La2YCuS5 (space group Pnma) by r2SCAN meta-GGA → conventional cell volume (36 atoms) 802.8 Å³, volume per atom 22.30 Å³
monoclinic SrHf2TaS6 (space group C2/m) by r2SCAN meta-GGA → conventional cell volume 473.0 Å³, number of atoms in the cell 20, volume per atom 23.65 Å³
tetragonal Ba5Sm8Mn4O21 (space group I4/m) by r2SCAN+U → conventional cell volume (Z = 2) 1164 Å³
ScAlO3 (space group R3c) by DFT-LDA → conventional cell volume (hexagonal axes) 284.6 Å³, number of atoms in the cell 30
rhombohedral Nb2AlN (space group R-3m) by HSE06 hybrid DFT → conventional cell volume (hexagonal axes) 167.5 Å³, number of atoms in the cell 12
cubic KHg (space group Pm-3m) by r2SCAN+rVV10 → conventional cell volume 69.36 Å³, number of atoms in the cell 2
monoclinic Tl4SiS4 (space group Cc) by r2SCAN+rVV10 → conventional cell volume 973.1 Å³, number of atoms in the cell 36
rhombohedral SnZrS3 (space group R3m) by SevenNet-l3i5 (machine-learned potential) → conventional cell volume (hexagonal axes, Z = 3) 400.7 Å³